{"formula": "Ca2YS3", "sg": "P-3m1", "xc": "DFT-r2SCAN", "unit cell volume (6 atoms) [Å³]": 133.4, "volume per atom [Å³]": 22.23}
{"formula": "BaMg4Si3", "sg": "P4/mmm", "xc": "DFT-PBE", "unit cell volume (8 atoms) [Å³]": 183.8}
{"formula": "Rb2Mo2O5(C2O4)2·2H2O", "sg": "P21/c", "xc": "r2SCAN+U+rVV10", "unit cell volume [Å³]": 711.7, "number of formula units Z": 2}
{"formula": "MnSi4", "sg": "Im-3m", "xc": "DFT-PBEsol", "unit cell volume (10 atoms) [Å³]": 144.5}
{"formula": "Mg2AlSi", "sg": "Amm2", "xc": "PET-OMat-S (machine-learned potential)", "unit cell volume (8 atoms) [Å³]": 160.7, "volume per atom [Å³]": 20.09}
{"formula": "HfZrCrN3", "sg": "P3m1", "xc": "DFT-PBE", "unit cell volume [Å³]": 65.14, "number of atoms in the cell": 6}
{"formula": "spinel Sn3N4", "xc": "SevenNet-l3i5+D3(BJ) (machine-learned potential)", "unit cell volume (56 atoms) [Å³]": 748.1}
{"formula": "MgTe", "sg": "Fm-3m", "xc": "DFT-PBEsol", "unit cell volume [Å³]": 206.0, "number of atoms in the cell": 8, "volume per atom [Å³]": 25.75}
{"formula": "Rb3LaI6", "sg": "C2/m", "xc": "SevenNet-0 (machine-learned potential)", "unit cell volume (20 atoms) [Å³]": 1092}
{"formula": "epsilon-Ag3Sn", "sg": "Pmmn", "xc": "DFT (LDA)", "unit cell volume [Å³]": 141.6, "number of formula units Z": 2, "volume per atom [Å³]": 17.70}
{"formula": "YNbSi", "sg": "P4/nmm", "xc": "DFT-r2SCAN", "unit cell volume [Å³]": 124.9, "number of atoms in the cell": 6}
{"formula": "MgZrS3", "sg": "P1", "xc": "DFT-PBEsol", "remark": "doubtful: it relaxed to a cell whose proportions differ from the given one's by over 8%", "unit cell volume (10 atoms) [Å³]": 212.7}
{"formula": "Hf2ZrCN2", "sg": "P-3m1", "xc": "DFT-PBEsol", "unit cell volume [Å³]": 70.77, "number of atoms in the cell": 6, "volume per atom [Å³]": 11.80}
{"formula": "Ca3VN3", "sg": "Cmcm", "xc": "r2SCAN+rVV10", "unit cell volume (Z = 4) [Å³]": 439.0}
{"formula": "W2Ru5Co", "sg": "Amm2", "xc": "DFT-r2SCAN", "unit cell volume [Å³]": 218.1, "number of formula units Z": 2}
{"formula": "Ge3O5", "sg": "P21/c", "xc": "DFT-r2SCAN", "unit cell volume (64 atoms) [Å³]": 677.1}